DFT results

NbVSr2O6 in C2/m, spin polarization neglected by vdW-DF (remark: doubtful) -> energy relative to the ferromagnetic start 194.4 meV per V atom
vanadium(III) bromide (VBr3) in C2/m, spins antiparallel between neighbouring (001) planes by LDA (remark: doubtful: it includes the strain energy of another functional's geometry) -> energy relative to the ferromagnetic start 8.85 meV per V atom